amorphous C56H44 at 2.308 g/cm³ was studied in r2SCAN+rVV10 (remark: a learned potential made the glass; the glass is under strong stress), where its harmonic heat capacity (500 K) equals 1.61 J/(g K) and its harmonic heat capacity (600 K) equals 1.89 J/(g K).